Formula  Symmetry  Functional  Result
orthorhombic Ga2 La1 Y3  Pmc21, orthorhombic  r2SCAN  energy above hull (E_hull) 31 meV/atom; cohesive energy of the solid 4.18 eV atom⁻¹; electronic density of states at the Fermi level N(EF) 0.57 per eV per atom; γ_bare 8.10 mJ/(mol K²); D_calc 5.38 g/cc
orthorhombic Ga1 O6 Pd3  Cmmm, orthorhombic  r2SCAN  energy above hull (E_hull) 77 meV/atom; cohesive energy of the solid 4.05 eV atom⁻¹; electronic density of states at the Fermi level N(EF) 0.32 per eV per atom; γ_bare 7.6 mJ/(mol K²); D_calc 7.28 g/cc
MgTi2Pd3  P4/mmm  r2SCAN  energy above hull (E_hull) 12 meV/atom; cohesive energy of the solid 4.49 eV atom⁻¹; electronic density of states at the Fermi level N(EF) 0.71 per eV per atom; γ_bare 10.08 mJ/(mol K²); D_calc 7.82 g/cc
tetragonal Cu1 F6 Na1 Pd1  P42nm, tetragonal  r2SCAN  energy above hull (E_hull) 29 meV/atom; cohesive energy of the solid 3.54 eV atom⁻¹; electronic density of states at the Fermi level N(EF) 0.13 per eV per atom; γ_bare 2.70 mJ/(mol K²); D_calc 4.52 g/cc
HfTaNb3  Cmcm  r2SCAN  energy above hull (E_hull) 63 meV/atom; cohesive energy of the solid 6.66 eV atom⁻¹; electronic density of states at the Fermi level N(EF) 1.45 per eV per atom; γ_bare 17.05 mJ/(mol K²); D_calc 11.28 g/cc; ΔEf with SOC 0.056 eV atom⁻¹
orthorhombic Ba2 Pt1 Rh1  Amm2, orthorhombic  r2SCAN  energy above hull (E_hull) 51 meV/atom; cohesive energy of the solid 4.31 eV atom⁻¹; electronic density of states at the Fermi level N(EF) 0.50 per eV per atom; γ_bare 4.72 mJ/(mol K²); D_calc 7.67 g/cc; ΔEf with SOC -0.492 eV atom⁻¹
tetragonal Ge3 Pd4 Y2 Zn1  P-4m2, tetragonal  r2SCAN  energy above hull (E_hull) 50 meV/atom; cohesive energy of the solid 4.58 eV atom⁻¹; electronic density of states at the Fermi level N(EF) 0.46 per eV per atom; γ_bare 10.8 mJ/(mol K²); D_calc 8.11 g/cc
tetragonal Cu1 In4 Rh5  P4/mmm, tetragonal  r2SCAN  energy above hull (E_hull) 24 meV/atom; cohesive energy of the solid 4.47 eV atom⁻¹; electronic density of states at the Fermi level N(EF) 0.39 per eV per atom; γ_bare 9.3 mJ/(mol K²); D_calc 10.97 g/cc
tetragonal Au2 Ca1 Mg2  I4/mmm, tetragonal  r2SCAN  energy above hull (E_hull) 13 meV/atom; cohesive energy of the solid 3.12 eV atom⁻¹; electronic density of states at the Fermi level N(EF) 0.41 per eV per atom; γ_bare 4.85 mJ/(mol K²); D_calc 7.21 g/cc; ΔEf with SOC -0.665 eV atom⁻¹
hexagonal Fe1 Nb4 S8  P63/mmc, hexagonal  r2SCAN  energy above hull (E_hull) 0.0 meV/atom; cohesive energy of the solid 5.37 eV atom⁻¹; electronic density of states at the Fermi level N(EF) 0.35 per eV per atom; γ_bare 10.7 mJ/(mol K²); D_calc 4.81 g/cc
tetragonal Al1 Ca1 Pt2 Sc1  I-4m2, tetragonal  r2SCAN  energy above hull (E_hull) 67 meV/atom; cohesive energy of the solid 5.32 eV atom⁻¹; electronic density of states at the Fermi level N(EF) 0.48 per eV per atom; γ_bare 5.60 mJ/(mol K²); D_calc 8.17 g/cc; ΔEf with SOC -1.096 eV atom⁻¹
orthorhombic Ge1 Rh6 Zn5  Cmmm, orthorhombic  r2SCAN  energy above hull (E_hull) 0.0 meV/atom; cohesive energy of the solid 4.19 eV atom⁻¹; electronic density of states at the Fermi level N(EF) 0.33 per eV per atom; γ_bare 9.4 mJ/(mol K²); D_calc 10.57 g/cc
tetragonal In2 Mg1 Rh4 Sc1  P4/mmm, tetragonal  r2SCAN  energy above hull (E_hull) 0.0 meV/atom; cohesive energy of the solid 4.81 eV atom⁻¹; electronic density of states at the Fermi level N(EF) 0.22 per eV per atom; γ_bare 4.16 mJ/(mol K²); D_calc 9.25 g/cc
Ca2Pt4Sn3Bi  P-4m2  r2SCAN  energy above hull (E_hull) 97 meV/atom; cohesive energy of the solid 4.60 eV atom⁻¹; electronic density of states at the Fermi level N(EF) 0.43 per eV per atom; γ_bare 10.2 mJ/(mol K²); D_calc 10.23 g/cc; ΔEf with SOC -0.660 eV atom⁻¹
monoclinic Al1 Mg2  C2/m, monoclinic  r2SCAN  energy above hull (E_hull) 53 meV/atom; cohesive energy of the solid 2.30 eV atom⁻¹; electronic density of states at the Fermi level N(EF) 0.39 per eV per atom; γ_bare 2.79 mJ/(mol K²); D_calc 2.06 g/cc
CaIrSi  Pnma  r2SCAN  energy above hull (E_hull) 61 meV/atom; cohesive energy of the solid 5.47 eV atom⁻¹; electronic density of states at the Fermi level N(EF) 0.42 per eV per atom; γ_bare 2.97 mJ/(mol K²); D_calc 8.10 g/cc; ΔEf with SOC -0.837 eV atom⁻¹